Formula & Space group & Theory & Remark & Result \\
\hline
BAl$_{3}$Sb$_{4}$ & #25 & PET-OMAD-S (machine-learned potential) & - & unit cell volume 206.8 Å³; number of formula units Z 1; volume per atom 25.85 Å³ \\
Sn$_{2}$La$_{2}$O$_{7}$ & #227 & r2SCAN & - & unit cell volume 1236 Å³; number of formula units Z 8 \\
Bi$_{6}$Pt$_{4}$Sr & #15 & MACE-MPA-0 (machine-learned potential) & - & unit cell volume 1231 Å³; number of atoms in the cell 44 \\
PtRb$_{2}$I$_{5}$ & #123 & r2SCAN+rVV10 & - & unit cell volume (Z = 2) 669.8 Å³ \\
Ni$_{2}$NpGe$_{2}$ & #123 & SevenNet-l3i5 (machine-learned potential) & - & unit cell volume 162.8 Å³; number of atoms in the cell 10; volume per atom 16.28 Å³ \\
FePtKF$_{5}$ & #74 & PBE+U & - & unit cell volume 519.0 Å³; number of atoms in the cell 32 \\
PbTl$_{2}$Cl$_{4}$ & #122 & r2SCAN+rVV10 & - & unit cell volume 775.3 Å³; number of atoms in the cell 28 \\
HgSe & P3221 & PBE & - & unit cell volume (Z = 3) 173.7 Å³ \\
HfW$_{2}$Si$_{2}$C$_{5}$ & #156 & optB88-vdW & - & unit cell volume (10 atoms) 126.3 Å³ \\
SnBaGe & #156 & r2SCAN & - & unit cell volume 96.06 Å³; number of atoms in the cell 3; volume per atom 32.02 Å³ \\
Mn5Si3-type Zr5Si3 & P63/mcm & RPBE & - & unit cell volume 314.6 Å³; number of atoms in the cell 16 \\
Sr5CuO3(O2)3 & P2/c & r2SCAN+U+rVV10 & - & unit cell volume 435.6 Å³; number of formula units Z 2 \\
TaTl$_{3}$S$_{4}$ & #217 & vdW-DF-cx & - & unit cell volume (16 atoms) 441.3 Å³ \\
NbHfP & #189 & BEEF-vdW & - & unit cell volume (9 atoms) 150.8 Å³; volume per atom 16.76 Å³ \\
Bi$_{3}$CaSr & #15 & MACE-MPA-0 (machine-learned potential) & - & unit cell volume 708.2 Å³; number of formula units Z 4 \\
CuCdSe$_{2}$O$_{6}$ & #14 & optB86b-vdW & - & unit cell volume (Z = 4) 569.2 Å³; volume per atom 14.23 Å³ \\
In$_{2}$Pt$_{2}$CdMg & #115 & PET-OMAD-S (machine-learned potential) & - & unit cell volume 126.8 Å³; number of atoms in the cell 6 \\
ScGe$_{2}$SbTe$_{5}$ & #156 & rVV10 & - & unit cell volume 274.6 Å³; number of formula units Z 1; volume per atom 30.51 Å³ \\
PuCaBa$_{2}$O$_{6}$ & #14 & r2SCAN & - & unit cell volume 322.0 Å³; number of atoms in the cell 20 \\
CrFe2Pt & I-4m2 & LDA & doubtful & unit cell volume 92.93 Å³; number of atoms in the cell 8; volume per atom 11.62 Å³ \\
Tl2AgNp2Se6 & P-1 & r2SCAN+rVV10 & - & unit cell volume (Z = 1) 328.5 Å³; volume per atom 29.86 Å³ \\
VTiS$_{2}$Se$_{2}$ & #164 & r2SCAN+D3(BJ) & - & unit cell volume 117.6 Å³; number of atoms in the cell 6 \\
K3AsF6 & C2/m & r2SCAN & - & unit cell volume (Z = 4) 760.0 Å³ \\
NiPtSmSi$_{2}$ & #107 & MACE-MPA-0 (machine-learned potential) & - & unit cell volume (10 atoms) 167.4 Å³ \\